## Cd₅HgTe₆ (P31m, trigonal)
PET-OMat-S (machine-learned potential) results
unit cell volume: 437.6 Å³
number of atoms in the cell: 12

## K₄SrPu₃O₁₂ (R3̄, rhombohedral)
r²SCAN+U results
unit cell volume (hexagonal axes): 957.0 Å³
number of formula units Z: 3